First-principles data

Task: estimate the DD-RSH-CAM result for orthorhombic BaTm2O4 (Pnma) (remark: 4f levels left out).
Answer: calculated minimum direct energy gap less the fundamental gap with the dielectric-dependent range-separated hybrid DD-RSH-CAM 0.00 eV

Task: estimate the DD-RSH-CAM with spin-orbit coupling result for orthorhombic-I HfO2.
Answer: calculated minimum direct energy gap less the fundamental gap with the dielectric-dependent range-separated hybrid DD-RSH-CAM 0.17 eV

Q: What does DD-RSH-CAM give for monoclinic KV3O8 (P21/m)?
A: The calculated minimum direct energy gap less the fundamental gap with the dielectric-dependent range-separated hybrid DD-RSH-CAM is 0.18 eV.

Task: estimate the DD-RSH-CAM with spin-orbit coupling result for BiScO4 (P2/c).
Answer: calculated minimum direct energy gap less the fundamental gap with the dielectric-dependent range-separated hybrid DD-RSH-CAM 0.05 eV